Simulation summary

PbTiO3 in P4mm | vdW-DF-cx | conventional cell volume (Z = 1): 62.50 Å³ | volume per atom: 12.50 Å³
BaZnAsF in P4/nmm | GGA-PBE | conventional cell volume: 175.3 Å³ | number of atoms in the cell: 8